Crystal	Symmetry	Method	Strongest Raman line [cm-1]	Strongest Raman line percent of area	Strongest Raman line efficiency [×10⁻⁹ per cm per sr]	Total Raman efficiency [×10⁻⁹ per cm per sr]	Mean electronic permittivity
AlAg2AsS4	P1, No. 1	r2SCAN	152	18	2700	15000	6.65